We ran r2SCAN meta-GGA on a (111)-oriented surface of cubic Mg2Ni21B6 in Fm-3m, #225 (remark: on the first side of (111), with the saddle 0.07 eV below the gas) and found that its dissociative adsorption barrier of gas-phase H2O (r2SCAN) is 0.00 eV.